orthorhombic In₂BaTe₂S₂ [Cccm, #66] by r2SCAN+rVV10 => heat capacity at constant volume (50 K) 78.4 J/(mol K), heat capacity at constant volume (100 K) 126.7 J/(mol K), heat capacity at constant volume (200 K) 158.2 J/(mol K), heat capacity at constant volume (298 K) 166.6 J/(mol K), heat capacity at constant volume (600 K) 172.2 J/(mol K), heat capacity at constant volume (1000 K) 173.6 J/(mol K)
W2Co3Ir3 [Pm] by r2SCAN => energy above the ground-state hull 50 meV per atom, atomisation energy per atom 6.60 eV/atom, density of states at the Fermi level 0.49 per eV per atom, γ_band 9.36 mJ/(mol K²), density ρ 17.62 g/cm3, formation enthalpy with spin-orbit coupling -0.162 eV/atom
YTiAs [P4/nmm] by r2SCAN => energy above the ground-state hull 75 meV per atom, atomisation energy per atom 5.03 eV/atom, density of states at the Fermi level 0.54 per eV per atom, γ_band 3.84 mJ/(mol K²), density ρ 5.81 g/cm3
tetragonal Ti₃Te₂ [I4/mmm, #139] by PBEsol+DMFT => linear specific heat coefficient γ 10.750 mJ/(mol K²)